Computed values

| Crystal | Symmetry | Case | Theory | Hydrogen adsorption energy calculated with the HSE06 hybrid functional [eV] | HSE06 adsorption energy of CO [eV] | HSE06-calculated ΔE_H* − ΔE_CO* [eV] |
|---|---|---|---|---|---|---|
| strontium silver silicide SrAg2Si2 | I4/mmm | (112) facet | the study of adsorption in HSE06 (starting from r2SCAN's structures) | -0.462 | -0.55 | 0.09 |